DFT results

compound, space group, system, method, remark, Zn–host binding energy for a single guest atom [eV]
Ni₇B₃, "P6₃mc, no. 186", Zn in an interstitial position (Znᵢ), r²SCAN, "with one B atom pushed out of its site, with the framework broken", -2.20